Task: estimate the vdW-DF-cx result for an atomically thin sheet of ordered In$_{0.5}$Ga$_{0.5}$Se (P3m1, no. 156) (number of layers: 1).
Answer: cleavage energy 0.25 J/m2

Task: estimate the rVV10 result for an atomically thin sheet of lanthanum triiodide (Cmcm, no. 63) (3L).
Answer: cleavage energy 0.32 J/m2

Q: What does HSE06+D3 give for an atomically thin sheet of titanium trisulphide (Cmcm, no. 63) (number of layers: 1)?
A: The cleavage energy is 0.27 J/m2.

Q: What does HSE06+D3 give for an atomically thin sheet of SbAsTe$_{3}$ (Pnma, no. 62) (2L)?
A: The cleavage energy is 0.30 J/m2.

Q: What does HSE06+D3 give for an atomically thin sheet of Hf$_{4}$S$_{5}$SeTe$_{2}$ (Pm, no. 6) (2L)?
A: The cleavage energy is 0.24 J/m2.

Task: estimate the r²SCAN+D3(BJ) result for an atomically thin sheet of Janus SnSSe (P3m1, no. 156) (3L).
Answer: cleavage energy 0.31 J/m2

Task: estimate the r²SCAN+D3(BJ) result for an atomically thin sheet of TaSnPt$_{2}$Se$_{8}$ (Pm, no. 6) (2L).
Answer: cleavage energy 0.40 J/m2

Q: What does r²SCAN+D3(BJ) give for a sheet of Bi2S2Te (R-3m) (3 layers)?
A: The cleavage energy is 0.32 J/m2.

Task: estimate the DFT (LDA) result for a sheet of ZrSn3S7Se (Pm) (1 layer).
Answer: cleavage energy 0.23 J/m2

Q: What does r²SCAN+D3(BJ) give for an atomically thin sheet of Bi$_{2}$Sb$_{4}$SeTe$_{8}$ (C2/m, no. 12) (number of layers: 1)?
A: The cleavage energy is 0.32 J/m2.

Task: estimate the rVV10 result for a two-dimensional (2D) nanosheet of In₂SSeTe (Cm) (1-layer-thick film).
Answer: cleavage energy 0.33 J/m2

Task: estimate the HSE06+D3 result for an atomically thin sheet of InClBr$_{2}$ (C2, no. 5) (3L).
Answer: cleavage energy 0.13 J/m2

Q: What does DFT (LDA) give for an atomically thin sheet of RhSbS$_{3}$ (P2$_{1}$/m, no. 11) (3L)?
A: The cleavage energy is 0.18 J/m2.

Task: estimate the rVV10 result for an atomically thin sheet of Mo$_{2}$VSe$_{5}$Te (Cm, no. 8) (number of layers: 1).
Answer: cleavage energy 0.46 J/m2

Q: What does BEEF-vdW give for a sheet of TaMoReSe6 (Cm) (3 layers)?
A: The cleavage energy is 0.24 J/m2.

Q: What does HSE06+D3 give for an atomically thin sheet of ZrS$_{2}$I$_{2}$ (P$\bar{1}$, no. 2) (number of layers: 1)?
A: The cleavage energy is 0.15 J/m2.